DFT results

Task: estimate the HSE06+D3 result for P (R-3m, no. 166) (at 4 GPa).
Answer: change in volume -29.10 %

Q: What does DFT (r2SCAN) give for Ag3InAl2Se6 (I-4) (at 6 GPa)?
A: The change in volume is -8.418 %.

Q: What does HSE06+D3 give for GeS2 (P42/nmc, no. 137) (at 2 GPa)?
A: The change in volume is -7.942 %.

Task: estimate the DFT (r2SCAN) result for Al2NP (P3m1) (at 2.5 GPa).
Answer: change in volume -1.942 %